First-principles data

Crystal	Space group	Functional	Result
NbPt3	P21/m	vdW-DF-cx	unit-cell volume (16 atoms) 247.5 Å³
Au1 In1 Ni1 Sn1	P3m1	PET-OMat-S (machine-learned potential)	unit cell volume 80.74 Å³; number of formula units Z 1
Mg2SeTe	I-42d	PET-OMat-S (machine-learned potential)	cell volume V 488.3 Å³; number of atoms in the cell 16
O4 Si1 Ti1	P3̄m1	SevenNet-0 (machine-learned potential)	conventional cell volume 247.2 Å³; number of atoms in the cell 12
urea (CH₄N₂O)	-	SevenNet-0+D3(BJ) (machine-learned potential)	unit cell volume (16 atoms) 141.4 Å³
Ga1 N3 Sc2	P3̄m1	DFT (PBEsol)	conventional cell volume (6 atoms) 63.57 Å³; volume per atom 10.60 Å³
CeRuGa	C2/m	r2SCAN meta-GGA	volume of the unit cell (Z = 4) 242.0 Å³
Si4 Ti1 Zr1	Amm2	PET-OMat-S (machine-learned potential)	unit cell volume 187.3 Å³; number of formula units Z 2
Cu2CdPbTe4	I-42m	AM05	cell volume V 500.1 Å³; number of atoms in the cell 16
Ba6 I2 Se3	C2/m	r2SCAN+rVV10	volume of the unit cell 914.5 Å³; number of atoms in the cell 22
Ir1 Sn4	I4₁/acd	r2SCAN meta-GGA	unit cell volume (40 atoms) 928.0 Å³; volume per atom 23.20 Å³
Nb1 Ta2 Te6	C2/m	r2SCAN+D4	cell volume (Z = 2) 487.8 Å³